Simulation summary

Formula	Space group	Case	Theory	Remark	Result
intermetallic Ni3Sn	P63/mmc, #194	+1.6% (10-10) biaxial strain	HSE06	-	lowest ω_opt(Γ) (< 0 if imaginary) 98.17 1/cm
intermetallic TiV3W4	Pmmm, #47	-	r²SCAN	-	mean Bader atomic volume of titanium 9.5 Å3; mean Bader atomic volume of vanadium 10.3 Å3; mean Bader atomic volume of tungsten 19.4 Å3
Pt2Si3 (platinum silicide)	P63/mmc, #194	-	r²SCAN	-	mean atomic volume 15.9 Å³ per atom
SrMnAgP	P4/nmm	-	r²SCAN	-	electronic DOS at the Fermi energy 0.36 per eV per atom
tetragonal double perovskite Ba2HoTaO6	-	-	r²SCAN	-	mean Bader atomic volume of barium 22.7 Å3; mean Bader atomic volume of holmium 12.5 Å3; mean Bader atomic volume of tantalum 8.9 Å3; mean Bader atomic volume of oxygen 13.8 Å3
LaYC	Pmmn	-	r²SCAN+rVV10	-	La 5d PDOS at EF (states/eV/La atom) 0.89; La 4f PDOS at EF (states/eV/La atom) 0.057; Y 4d PDOS at EF (states/eV/Y atom) 0.78; C 2p PDOS at EF (states/eV/C atom) 0.12
BaSnAs (barium tin arsenide)	P4/nmm, #129	-	r²SCAN+rVV10	-	electronic DOS at the Fermi energy 0.37 per eV per atom
Pa-3 RuTe2(110) on F-43m AlP(110)	-	-	r²SCAN+rVV10	-	work of separation per unit area 1.21 J m⁻²; closest atomic contact across the interface 2.50 Å; interface dipole -0.48 eV
HfVI6	R3	-	r²SCAN+U	the magnetic order is undecided	largest site-resolved magnetic moment 2.69 μ_B; volume magnetization μ0M 0.11 T; energy change from FM to the most stable non-FM ordering 0.0 meV per magnetic atom
Sb2S2Se	R-3m, #166	-1.5% (0001) biaxial strain	PET-MAD-S 1.6+D3(BJ) (machine-learned potential)	-	mean atomic volume 24.7 Å³ per atom
intermetallic SrHg3	P63/mmc, #194	-	r²SCAN	-	compression modulus 37 GPa
Ba2LuNbO6	Fm-3m	holes	r²SCAN with spin–orbit coupling	-	highest power factor normalised by the relaxation time at room temperature 22 ×10¹⁰ W/(m K² s); highest power factor normalised by the relaxation time at 600 K 41 ×10¹⁰ W/(m K² s); highest power factor normalised by the relaxation time at 900 K 46 ×10¹⁰ W/(m K² s)
intermetallic VPd3Pt4	C2/m, #12	-	r²SCAN	-	largest sphere-integrated spin magnetic moment 0.64 μ_B
AgCrF4	P21/c	(100) surface, ending in half a plane of Ag over F	r²SCAN+U	-	direction-averaged surface stress (tensile positive) -0.5 N/m
LaSc3Te6	C2/m	temperature: 300	derived from AMSET without the carriers' screening of phonons (r²SCAN's bands fitted to HSE06's, with spin-orbit coupling), and from the phonons' Boltzmann equation (r²SCAN)	-	peak n-type ZT at 900 K with the lattice thermal conductivity scaled from 300 K 0.95
Pb7O4(BO3)Br3	C2/c, #15	-	BEEF-vdW	it relaxed far from the starting structure	calculated minimum direct band gap 2.19 eV
intermetallic Ca8PtIn2	C2/m, #12	-	r²SCAN	-	Fermi-level density of states g(EF) in the presence of SOC 0.72 per eV per atom
ZnRh2Se4	Fd-3m	at 600 K	r²SCAN	-	50% thermal conductivity accumulation frequency 46 1/cm; 90% thermal conductivity accumulation frequency 119 1/cm
AgVO3 (silver vanadium oxide)	Cmcm, #63	-	r²SCAN	-	me*[100] 1.0 m₀; effective mass of electrons along the crystallographic c axis 1.3 m₀; electron mass parallel to the b-axis 4.0 m₀
interface of BaTiO3 with Ca0.5Pb0.5Hf0.5Ti0.5O3, pseudomorphic on GdScO3(001)	-	-	a dielectric-dependent hybrid with spin–orbit coupling	this method failed a lab check: barrier for electrons	barrier height for electrons going from BaTiO3 to Ca0.5Pb0.5Hf0.5Ti0.5O3 0.954 eV
CsLiCdP2O7	Pmc21, #26	-	r²SCAN	-	band gap pressure coefficient 68.7 meV/GPa; calculated V(dE_g/dV) -3.45 eV; calculated dE_g^dir/d ln V -4.14 eV; bulk modulus B 50.1 GPa
ZnCo2Se4 (zinc cobalt selenide)	P3m1, #156	-	Boltzmann equation in r²SCAN+rVV10	without scattering by electrons or spins; metallic, and in good metals electrons carry most of the heat; the lattice part leaves out scattering by electrons, so may be too high	max/min LTC anisotropy at room temperature (DFT-r2SCAN + BTE) 11.95; lowest directional κL at room temperature (r2SCAN, phonon BTE) 0.54 W m-1 K-1; average lattice thermal conductivity at room temperature from the Boltzmann transport equation with r2SCAN 4.45 W m-1 K-1
intermetallic MgTiCu4In2	P4/mmm, #123	vanadium atom occupying a titanium lattice site, site fraction 1/4	PBEsol	-	substitution energy E_sub 1.21 eV
La8Sn3Sb3 (lanthanum tin antimonide)	C2, #5	-	r²SCAN+rVV10	-	unscreened plasma frequency 1.68 eV; √⟨v_F²⟩ 1.89 ×10⁵ m/s; ρλ 36.6 ×10⁻¹⁶ Ω m²; minimum plasma frequency 1.66 eV; maximum Drude plasma frequency 1.71 eV; product of resistivity and electron mean free path along the most favourable axis 35.2 ×10⁻¹⁶ Ω m²
h-TmMnO3	-	-	r²SCAN+U	4f levels left out	calculated minimum direct band gap 1.34 eV
Rb2RuTa3O12	R-3m	-	r²SCAN	-	calculated minimum direct band gap 0.21 eV; calculated band gap with SOC 0.17 eV
TlBr2F	C2/m, #12	-	HSE06	-	calculated monolayer band gap 3.04 eV
Cd4BeSe5 (cadmium beryllium selenide)	I-4, #82	-	r²SCAN+rVV10 and r²SCAN	-	position of the strongest infrared absorption band 446 1/cm; absolute infrared intensity of the most intense band 872 km/mol; sum of IR intensities 2417 km/mol; highest polar LO phonon frequency 462 1/cm
KNaLi2Ge12P12	Pm, #6	-	r²SCAN+rVV10	-	ρ 3.60 g cm⁻³; E_compound − E_competing phases 36 meV/atom; cohesive energy 3.64 eV atom⁻¹
W3MoS3Se5	P3m1	+1% biaxial strain in the (0001) plane	rVV10	-	lowest ω_opt(Γ) (< 0 if imaginary) 15.25 1/cm
MgHg4Te5 (magnesium mercury telluride)	I-4m2, #119	(100) surface plane, MgHg4Te5-terminated, with MgHg4Te5 beneath, from the bulk band edges	r²SCAN+rVV10	-	surface ionization energy 5.19 eV
ZrV2C	Cmcm	-	r²SCAN	-	N(E) within ~0.2 eV of EF 0.686 states/eV per atom